DFT results

We ran r2SCAN+rVV10 on P42/mnm CoF2(100) on P21/c Ca3WO6(010) and found that its work per unit area to separate the interface into two free surfaces is 1.76 J/m^2, its closest atomic contact across the interface is 1.90 Å and its interfacial dipole energy is 0.88 eV. We ran r2SCAN with HSE06 band edges on an Al-on-Si antisite defect in monoclinic Al4SiO8 (No. 12) (remark: further charges may be stable) and found that its 300 K emission peak width (FWHM) for capture of a CBM electron by the 0 charge state is 0.82 eV.